Within r2SCAN+U and HSE06, CaCo3(P2O7)2 (space group P21/c) is found to have an electronic dielectric constant of 2.91, an ionic contribution to the dielectric constant of 5.35, a refractive index of 1.71, a refractive index anisotropy (Δn) of 0.025, a sub-gap reflectivity R of 0.068 and an optical polarizability of 23.0 Å³ per formula unit.
AuCo4Ta (space group No. 216) was studied in DFT-r2SCAN, where its magnetic moment per atom equals 0.99 μ_B/atom.
Within DFT-r2SCAN, ZnIrNiHf (space group No. 119) is found to have an ε_2 at 0.5 eV excluding the intraband (Drude) term of 24, an ε_2 at 0.75 eV excluding the intraband (Drude) term of 33, an ε_2 at 1 eV excluding the intraband (Drude) term of 31, an ε_2 at 1.25 eV excluding the intraband (Drude) term of 27, an ε_2 at 1.5 eV excluding the intraband (Drude) term of 25 and an ε_2 at 2 eV excluding the intraband (Drude) term of 19.
Within r2SCAN+U, NaTi8O13 (space group P1) is found to have a magnetic moment per atom of 0.00 μ_B/atom.
hexagonal YSF was studied in DFT-HSE06, where its calculated minimum vertical gap between the valence and conduction bands equals 4.37 eV.
Within DFT-HSE06, HgEu (space group No. 221) (relaxed from Pnma) (remark: doubtful) is found to have a density of states within about 0.4 eV of the Fermi energy of 0.542 states/eV per atom.
AuAsSe (space group Cm) was studied in r2SCAN+rVV10, where its number of electrons in occupied 5d states per Au atom equals 9.4, its centre of gravity of the occupied Au 5d states with respect to the Fermi energy equals -5.08 eV, its number of electrons in occupied 4s states per As atom equals 1.8, its centre of gravity of the occupied As 4s states with respect to the Fermi energy equals -10.94 eV, its number of electrons in occupied 4p states per As atom equals 3.3 and its centre of gravity of the occupied As 4p states with respect to the Fermi energy equals -3.84 eV.
Within DFT-r2SCAN, Co2Al5 (space group P63/mmc) is found to have a spin magnetic moment of Co of 0.00 μ_B.
CsSbTe2 (space group No. 160) was studied in DFT-r2SCAN, where its isotropic shear modulus μ (Hill approximation) equals 14.71 GPa, its E_VRH equals 37.36 GPa, its elastic stiffness constant C11 equals 43.24 GPa, its elastic stiffness constant C12 equals 16.47 GPa and its elastic stiffness constant C13 equals 18.59 GPa.
Al2AgLiSe4 (space group No. 82) was studied in DFT (LDA) (remark: doubtful), where its directionally averaged hole effective mass (harmonic mean) equals 0.574 m₀.
ScTiO3 (space group R-3) was studied in r2SCAN+U, where its AFM ordering temperature (T_N) equals 22 K, its mean-field ordering temperature equals 40 K, its Weiss constant θ equals 30 K, its spin-wave bandwidth equals 42 meV and its highest magnon speed equals 2.0 km s⁻¹.
CdLi4N2 (space group No. 166) was studied in AM05, where its volume equals 11.1 A^3/atom.
Within r2SCAN + spin-orbit coupling, n-type conduction in CaAs (space group No. 189) (remark: The undoped crystal's own electrons and holes change the coefficient by 10 μV/K or more up to 10¹⁹ per cm³ at 300 K, up to 10²⁰ at 600 K and up to 10²⁰ at 900 K, and the second set's often at heavier doping and lower temperature too. Those values hang on the gap, and on giving electrons and holes the same relaxation time. r2SCAN can close a real gap. HSE06 gives these bands a gap of 0.27 eV) is found to have a thermopower S with 1e+18 carriers/cm³ at 300 K of -142 uV/K, a thermopower S with 1e+19 carriers/cm³ at 300 K of -176 uV/K, a thermopower S with 1e+20 carriers/cm³ at 300 K of -116 uV/K and a thermopower S with 1e+21 carriers/cm³ at 300 K of -40 uV/K.
Within DFT-r2SCAN, GaTi2Ge3(001) surface (space group No. 38) is found to have a surface energy σ of 1.22 J/m².
Within r2SCAN+U, BaSr3Co4O12 (space group P1) is found to have a maximum sphere-projected spin moment of 0.93 μ_B.
HfS2 (space group R-3m) was studied in r2SCAN+rVV10, where its E_coh (SOC) equals 5.95 eV atom⁻¹.